{"formula": "tetragonal C₂HfMo", "sg": "P4/mmm, no. 123", "xc": "PET-OMat-S (machine-learned potential)", "unit-cell volume (4 atoms) [Å³]": 45.52}